Calculated properties

AgTmSe2 (R-3m, no. 166) | SevenNet-l3i5 (machine-learned potential) (remark: doubtful: it relaxed to a cell whose proportions differ from the given one's by over 8%) | cell volume (hexagonal axes) 287.7 Å³ | number of formula units Z 3
Sn2TaSe2 (Fmm2, no. 42) | r2SCAN+rVV10 | cell volume (Z = 4) 477.2 Å³
VOCl (P2/c, no. 13) | DFT (LDA) | cell volume 85.21 Å³ | number of formula units Z 2
In3Al2GaS2Se4 (Cm) | SevenNet-l3i5+D3(BJ) (machine-learned potential) | cell volume 623.2 Å³ | number of formula units Z 2 | volume per atom 25.97 Å³